Simulation summary

orthorhombic Y6RhPd2 (space group Immm)
functional: r²SCAN
reflectivity for light of wavelength 450 nm: 50 %
reflectivity for light of wavelength 550 nm: 56 %
reflectivity for light of wavelength 633 nm: 56 %
reflectivity for light of wavelength 650 nm: 56 %

SrLaHfIrO6 (space group Pc)
functional: r²SCAN
volume: 13.1 Å³ per atom

monoclinic KPbCoH6 (space group Cm)
functional: HSE
calculated band gap: 2.67 eV

tetragonal Ti2RhPtCu2Al2 (space group P-4m2)
functional: r²SCAN
density of states N(E) averaged over approximately EF ± 0.4 eV: 0.522 states/eV per atom

orthorhombic hafnium oxide (space group Pca2_1), substitutional nitrogen impurity at the oxygen site, site 4a: 0.13 0.43 0.36
functional: r2SCAN with HSE06 band edges
remark: further charges may be stable
PL FWHM (300 K, electron capture, initial charge 0): 0.69 eV

PrCdTl (space group P63/mmc)
functional: r²SCAN
net magnetic moment excluding 4f moments: 0.28 μB per formula unit
magnetization excluding 4f moments: 0.040 T
Fermi-level spin polarization in percent (4f moments excluded): -29

chalcopyrite LiGaTe2 (space group I-42d)
functional: r2SCAN+rVV10
minimum gallium–tellurium bond distance d_min: 2.62 Å
minimum lithium–tellurium bond distance d_min: 2.74 Å

Al4Sb3As (space group P-43m), Sb vacancy
functional: HSE
ε(+1/+3) − Ev: 0.12 eV
ε(-1/+1) − Ev: 0.71 eV
Ec − ε(-1/+1): 0.73 eV